Within r²SCAN, SnAgDy (No. 186) (remark: 4f moments left out) is found to have a magnetic moment per formula unit of 0.00 μB.
Li2ThP2 (P-3m1) was studied in r2SCAN+rVV10, where its magnetic moment equals 0.00 μB per formula unit.
CdNaCs2F6 (No. 225) was studied in r²SCAN, where its total spin moment per formula unit equals 1.0 μB.
Within r2SCANh, ZrBi12O20 (No. 197) is found to have a net magnetic moment of 0.00 μB per formula unit.